First-principles data

monoclinic gallium telluride in C2/m by HSE06 with spin–orbit coupling → undoped electrical conductivity over relaxation time at 900 K 0.00039 ×10¹⁸ per Ω m s